{"compound": "ZnV2O6", "space_group": "P-1", "method": "r²SCAN", "specific heat cv at 298 K [J/g·K]": 0.621}
{"compound": "tetragonal Eu₂Cu₆P₅", "space_group": "I4/mmm", "method": "r²SCAN", "magnetic moment [μB/atom]": 1.05}
{"compound": "orthorhombic Ba₂Hg₃Ga", "space_group": "Pmm2", "system": "in the Ba₂Ag₃Ga lattice", "method": "HSE", "lowest zone-center optical phonon frequency (negative if imaginary) [cm^-1]": 46.60}
{"compound": "tetragonal TiPd₂", "space_group": "I4/mmm", "method": "r²SCAN", "average QTAIM charge of Ti [e]": 1.55, "average QTAIM charge of Pd [e]": -0.77}
{"compound": "GaSc2N3", "space_group": "Cmcm", "system": "+3% biaxial strain in the (100) plane, other dimensions held", "method": "HSE", "calculated E_gap [eV]": 2.23}
{"compound": "KAgCeBr6", "space_group": "P-31c", "method": "r2SCAN+rVV10 shifted to the HSE06 gap", "calculated absorption edge offset above Eg [eV]": 0.11, "direct absorption onset at α = 10 μm⁻¹ [eV]": 2.02, "absorption coefficient at 589 nm from direct transitions [per μm]": 26, "limiting efficiency of a 0.5-micrometre-thick solar cell based on the direct absorption spectrum [%]": 16.4}
{"compound": "tetragonal BeCN₂", "space_group": "I4̄m2", "method": "r²SCAN", "electron–LO-phonon coupling constant αe": 1.45, "polaron binding energy for electrons [meV]": 165, "e⁻ polaron eff. mass [mₑ]": 1.0, "αh": 1.53, "E_bind of the hole polaron [meV]": 175, "hole polaron effective mass [mₑ]": 1.2}
{"compound": "orthorhombic BaCuAlP₂", "space_group": "Cmme", "method": "r²SCAN", "energy above hull (E_hull) [meV per atom]": 99, "atomization energy per atom [eV/atom]": 4.05, "volumetric mass density [g/cm^3]": 4.30}
{"compound": "TaAgAu", "space_group": "P4/nmm", "system": "(101) surface, ending in TaAg over 2 Au", "method": "r²SCAN", "work function Φ [eV]": 4.26}
{"compound": "hexagonal Hf₂SiO", "space_group": "P6₃/mmc", "system": "biaxially strained by +1.5% in the (0001) plane, cell otherwise fixed", "method": "r²SCAN", "lowest zone-center optical phonon frequency (negative if imaginary) [cm^-1]": 57.43}
{"compound": "orthorhombic Y₃GaSe₂", "space_group": "Immm", "method": "r²SCAN", "mean atomic volume [Å³ per atom]": 24.7}
{"compound": "tetragonal CaPdPtAl₂", "space_group": "P4/nmm", "method": "r²SCAN", "plasma energy [eV]": 4.85, "root-mean-square Fermi velocity [×10⁵ m/s]": 6.12, "ρ0λ product [×10⁻¹⁶ Ω m²]": 13.7, "lowest free-carrier plasma energy [eV]": 4.01, "maximum plasma frequency [eV]": 5.21, "electrical resistivity times electron mean free path (ρ·λ) for transport along the best axis [×10⁻¹⁶ Ω m²]": 11.6}
{"compound": "trigonal NiGeF₆", "space_group": "P3̄1c", "method": "r2SCAN+U", "AFM–PM transition temperature TN [K]": 2.1, "TMF [K]": 3.3, "paramagnetic Curie temperature θp [K]": -4.5, "spin-wave bandwidth [meV]": 1.0, "maximum magnon velocity v_max [km/s]": 0.68, "magnon velocity (minimum) [km/s]": 0.19}
{"compound": "chalcopyrite AgGaSe₂(102)", "method": "r2SCAN+rVV10", "surface energy [J m⁻²]": 0.51}
{"compound": "trigonal Ra₂SrS₃", "space_group": "P3̄m1", "method": "r2SCAN+rVV10", "mean Bader atomic volume of radium [Å^3]": 31.6, "mean Bader atomic volume of strontium [Å^3]": 20.0, "mean Bader atomic volume of sulfur [Å^3]": 37.7}
{"compound": "Ru (0001) on a ZrSiO₄ (101) (zircon structure) substrate", "method": "r2SCAN+rVV10", "equilibrium interface separation deq [Å]": 2.20}
{"compound": "trigonal CsRhCdH₆", "space_group": "P312", "method": "r²SCAN", "electric field gradient (EFG) Vzz at cesium nuclei [×10²¹ V/m²]": -12.4, "EFG asymmetry parameter η at the Cs site": 0.00, "magnitude of the Cs quadrupole coupling constant [MHz]": 1.03, "highest pure quadrupole resonance frequency of cesium [MHz]": 0.220, "electric field gradient (EFG) Vzz at rhodium nuclei [×10²¹ V/m²]": -0.27, "EFG asymmetry parameter η at the Rh site": 0.00}
{"compound": "I-42m Cu2CdGeSe4(001) on P42/nmc HfO2(001)", "method": "r2SCAN+rVV10", "work of separation per unit area [J m⁻²]": 0.363, "shortest interfacial contact distance [Å]": 2.09, "dipole-induced potential shift at the interface [eV]": 0.513}
{"compound": "monoclinic Tl₂Cu₂MnS₄", "space_group": "C2/m", "method": "r²SCAN", "closest Cu–S contact distance [Å]": 2.26, "closest Mn–S contact distance [Å]": 2.39, "closest Tl–S contact distance [Å]": 3.09}
{"compound": "monoclinic GaAl₂N₃", "space_group": "Cm", "system": "at a temperature of 600 K", "method": "r²SCAN", "median mean free path of heat-carrying phonons [nm]": 200, "median vg of heat-carrying phonons [km/s]": 4.8, "median relaxation time τ of the heat carriers [ps]": 35}
{"compound": "Pd2CrSe6", "space_group": "C2/m", "method": "r2SCAN+rVV10", "exfoliation energy per unit area [meV/Å^2]": 23.7, "E_exfoliation [meV per atom]": 93, "rigid-layer exfoliation energy [meV/Å^2]": 30.4, "E_exf (lower-energy stacking) [meV/Å^2]": 30.7, "N(EF) of the monolayer [per eV per atom]": 0.29}
{"compound": "BeCd3S4", "space_group": "I-42m", "method": "PET-OMAD-S (machine-learned potential)", "lowest zone-center optical phonon frequency (negative if imaginary) [cm^-1]": 64.36, "Tr(κL)/3 at 300 K [W/(m K)]": 7.650, "lattice thermal conductivity κ⊥ (normal to c) at 300 K [W/(m K)]": 7.940, "κL along the c axis at 300 K [W/(m K)]": 7.069, "average lattice thermal conductivity of the isotopically pure crystal at 300 K [W/(m K)]": 7.888}
{"compound": "tetragonal ordered Ag₃Ta₀.₅Nb₀.₅Te₄", "space_group": "P4̄m2", "method": "r2SCAN+rVV10", "energy above hull (E_hull) [meV per atom]": 6, "atomization energy per atom [eV/atom]": 3.62, "volumetric mass density [g/cm^3]": 6.31, "formation energy with SOC [eV/atom]": -0.227}
{"compound": "rhombohedral Hf₂V₃Ga", "space_group": "R3̄m", "method": "r²SCAN", "fractional change in magnetic moment per fractional change in volume": 4.00, "K [GPa]": 114}
{"compound": "tetragonal Sr₇LaTi₂V₆O₂₄", "space_group": "P4mm", "method": "r²SCAN", "volumetric mass density [g/cm^3]": 5.52, "energy above the convex hull of competing phases [meV per atom]": 4, "atomization energy per atom [eV/atom]": 6.23, "density of states at the Fermi energy [per eV per atom]": 0.21}
{"compound": "rhombohedral ordered Sn₀.₅Ge₀.₅S₀.₂₅Se₀.₇₅", "space_group": "R3m", "system": "+1.5% strain along [112̄0], no Poisson relaxation", "method": "MACE-MPA-0 (machine-learned potential)", "lowest zone-center optical phonon frequency (negative if imaginary) [cm^-1]": 36.31}
{"compound": "tetragonal ordered HgGe₀.₅Si₀.₅As₂", "space_group": "I4̄", "system": "missing silicon atom, Δμ at the growth limit of lowest defect ΔHf", "method": "r2SCAN+rVV10 with HSE06 band edges", "formation energy at the VBM for charge state +2 [eV]": 1.47, "formation energy at the VBM for charge state 0 [eV]": 1.04, "formation energy at the VBM for charge state -1 [eV]": 1.39, "formation energy at the VBM for charge state -2 [eV]": 1.89}
{"compound": "HfMnNiAl5", "space_group": "I4mm", "method": "r²SCAN", "mean imaginary part of the interband dielectric function from 800 to 2500 nm": 32}
{"compound": "hexagonal Y₃RhAl₃Sn₂(101̄0)", "space_group": "P6̄2m", "system": "t_film = 6.2 Å", "method": "vdW-DF3-opt2", "calculated E_gap [eV]": 0.00}
{"compound": "Ba3ZnNp2O9", "space_group": "P-3m1", "method": "r2SCAN shifted to the HSE06 gap", "long-wavelength limit of the optical refractive index n∞": 2.08, "high-frequency dielectric constant": 4.33, "refractive index at 589 nm": 2.15, "long-wavelength Δn": 0.042, "birefringence Δn at 589 nm": 0.085, "direct absorption onset at α = 1 μm⁻¹ [eV]": 2.69}
{"compound": "tetragonal ScPbO₂Cl", "space_group": "I4mm", "method": "GGA-PBEsol", "conduction-band effective mass [mₑ]": 0.93}
{"compound": "monoclinic LiCrGe₂O₆", "space_group": "P2₁/c", "method": "B3LYP", "K0 [GPa]": 99}